Task: estimate the r2SCAN+rVV10 result for C6H11O5N (P1).
Answer: single-crystal elastic constant C44 9.6 GPa, single-crystal elastic constant C55 7.7 GPa, single-crystal elastic constant C66 11.2 GPa, single-crystal elastic constant C14 -3.5 GPa, single-crystal elastic constant C15 -2.4 GPa and single-crystal elastic constant C16 0.2 GPa

Task: estimate the r2SCAN result for triclinic PbSnGe<sub>2</sub>Si<sub>2</sub> (P-1, No. 2).
Answer: mean separation ⟨d⟩ between lead and its 4 closest neighbors 2.737 angstrom

Q: What does r2SCAN+U give for cubic CuLaO<sub>3</sub> (Pm-3m, No. 221)?
A: The theoretical E<sub>gap</sub> is 0.39 eV.

Task: estimate the r2SCAN result for cubic InZnPdHf (F-43m, No. 216).
Answer: 5s-projected electron count per In site in the occupied bands 1.1, centre of gravity of the occupied In 5s states with respect to the Fermi energy -7.16 eV, 5p-projected electron count per In site in the occupied bands 2.8 and centre of gravity of the occupied In 5p states with respect to the Fermi energy -3.76 eV